Simulation summary

PbK4Ge3 (P-4b2)
functional: r²SCAN
unit cell volume (64 atoms): 2150 Å³
volume per atom: 33.59 Å³

PbCdLi2 (F-43m)
functional: revPBE
unit cell volume: 357.1 Å³
number of atoms in the cell: 16

alpha-USi2
functional: r²SCAN
cell volume (Z = 4): 224.4 Å³

Sc4PdCaTlNa9O14 (P-1)
functional: r²SCAN
cell volume: 381.9 Å³
number of formula units Z: 1

RuSi2 (Cmce)
functional: r²SCAN
conventional cell volume: 668.6 Å³
number of atoms in the cell: 48

beta-oxygen (O)
functional: LDA
volume of the conventional unit cell (hexagonal axes): 83.87 Å³
number of atoms in the cell: 6

In2SnC (P63/mmc)
functional: HSE
cell volume (8 atoms): 157.9 Å³
volume per atom: 19.74 Å³

UBa2O5 (C2/c)
functional: r²SCAN
volume of the conventional unit cell (Z = 4): 584.6 Å³

Al4Ag5 (I4/mmm)
functional: r²SCAN
unit cell volume: 295.3 Å³
number of formula units Z: 2

Sn2Ga3RhScY2 (Amm2)
functional: r²SCAN
conventional cell volume: 377.6 Å³
number of formula units Z: 2

Cd4SeTe3 (Pm)
functional: LDA
conventional cell volume (8 atoms): 255.9 Å³

InCdPt4Si (P4/mmm)
functional: GGA-PBEsol
unit cell volume: 113.3 Å³
number of atoms in the cell: 7

NbFe4Si2 (P42/mnm)
functional: r²SCAN
unit-cell volume (14 atoms): 178.1 Å³

BiOF (R-3m)
functional: GGA-PBEsol
unit cell volume (hexagonal axes): 274.7 Å³
number of atoms in the cell: 18
volume per atom: 15.26 Å³

GeSi3 (C2/m)
functional: MACE-MPA-0 (machine-learned potential)
volume of the conventional unit cell: 337.1 Å³
number of formula units Z: 4

Na4C4P3N (Amm2)
functional: HSE
unit cell volume: 532.8 Å³
number of formula units Z: 2

Zn2(BO3)(OH)·H2O (P1)
functional: r²SCAN+rVV10
volume of the conventional unit cell (Z = 1): 122.4 Å³
volume per atom: 11.13 Å³

AlLiSi2O6 (C2/c)
functional: revPBE
unit-cell volume (Z = 4): 411.6 Å³

NiV (P4/mmm)
functional: r²SCAN
conventional cell volume: 23.15 Å³
number of atoms in the cell: 2

Ga2NbTiAs2 (P4mm)
functional: r²SCAN
cell volume V (6 atoms): 101.6 Å³
volume per atom: 16.93 Å³

ScFeMnO4 (P4122)
functional: r²SCAN
volume of the conventional unit cell (28 atoms): 317.8 Å³
volume per atom: 11.35 Å³

ZrTaAg (P4/nmm)
functional: EAM (force field)
unit cell volume (Z = 2): 117.2 Å³

Yb3Ag4 (R-3)
functional: r²SCAN
volume of the unit cell (hexagonal axes, Z = 6): 979.4 Å³
volume per atom: 23.32 Å³

KCuSc2S4 (Cmcm)
functional: HSEsol
unit cell volume: 628.8 Å³
number of atoms in the cell: 32
volume per atom: 19.65 Å³